Compound	Symmetry	Method	Result
Ni₂Si	Fm3̄m	SevenNet-l3i5 (machine-learned potential)	conventional cell volume (Z = 4) 149.9 Å³; volume per atom 12.50 Å³
CrMnO₃	Pna2₁	PBE+U	conventional cell volume 203.4 Å³; number of formula units Z 4
Cu₂AlGaO₄	R3̄m	r²SCAN	conventional cell volume (hexagonal axes) 249.4 Å³; number of atoms in the cell 24
Pa(SO4)2Cl	P-3m1	r²SCAN	conventional cell volume 173.6 Å³; number of atoms in the cell 12
Ba₂TiNbO₆	P4/mmm	PBEsol	conventional cell volume 130.4 Å³; number of formula units Z 1; volume per atom 13.04 Å³
Mo₂RuNi	Pmmm	LDA	conventional cell volume 53.39 Å³; number of atoms in the cell 4
Ti₄Ge₃C	P4̄3m	PBEsol	conventional cell volume 161.4 Å³; number of atoms in the cell 8
Ba₅AuTa₂₄O₆₆	C2	r²SCAN	conventional cell volume 2577 Å³; number of formula units Z 2
NaCa₂GaF₈	Cmmm	r²SCAN	conventional cell volume 339.1 Å³; number of atoms in the cell 24; volume per atom 14.13 Å³
ZnPdF₆	R3̄	r2SCAN+rVV10	conventional cell volume (hexagonal axes, 24 atoms) 280.3 Å³
Mg₂CdZn₃Se₆	P3m1	BLYP	conventional cell volume (12 atoms) 326.9 Å³
LaZr₂RuSb	P4/nmm	r²SCAN	conventional cell volume 243.3 Å³; number of atoms in the cell 10
Ba₃NBi	P6₃/mmc	PET-MAD-S 1.6 (machine-learned potential)	conventional cell volume 343.7 Å³; number of atoms in the cell 10; volume per atom 34.37 Å³
Hf₂TiNb₂C₂N₃	Imm2	r²SCAN	conventional cell volume 222.3 Å³; number of atoms in the cell 20
IrPtNi2Al4	I4mm	PBEsol	conventional cell volume 207.0 Å³; number of atoms in the cell 16; volume per atom 12.94 Å³
LiMnAsO₄	I4̄	PBE	conventional cell volume 197.1 Å³; number of formula units Z 2